Computed values

With r²SCAN+U, we obtain for Li4FeCrO6 (P1) an electron effective mass of 9.30 m_e.
Calculations on Ag2InS3 (Fdd2) with DFT-r2SCAN yield a states at the Fermi level of 0.48 per eV per atom.
Calculations on BaZn (P4/mmm) with DFT-r2SCAN yield a resistivity at 300 K of 27 μΩ cm.
With r²SCAN shifted to the HSE06 gap, we obtain for Ge2P2S6 (P2_1/c) a refractive index at long wavelengths of 2.60, an electronic permittivity of 6.77, a refractive index at 589 nm of 2.80, a birefringence at long wavelengths of 0.148, a birefringence at 589 nm of 0.180 and a Abbe number of 9.9.